Q: What does r²SCAN+U give for CaO12P3TiV in Cc?
A: The electron effective mass is 22.00 mₑ.

Task: estimate the r2SCAN result for AsILi6O5 in F-43m.
Answer: electron effective mass 0.53 mₑ

Task: estimate the r²SCAN+U result for Br8CeLiSn2 in P2/m.
Answer: electron effective mass 50.00 mₑ

Task: estimate the r²SCAN+U+rVV10 result for Cl6RbSrTi in Cc.
Answer: electron effective mass 14.00 mₑ

Q: What does r2SCAN give for FeH6LiRb2 in P-3m1?
A: The electron effective mass is 5.80 mₑ.

Task: estimate the revTPSS result for CsSb in P21/c.
Answer: electron effective mass 0.45 mₑ

Task: estimate the r²SCAN+rVV10 result for Cs2NpSc2Te6 in C2/m.
Answer: electron effective mass 3.90 mₑ

Q: What does r²SCAN+rVV10 give for AgCuSb2Sr2 in P-6m2?
A: The electron effective mass is 0.30 mₑ.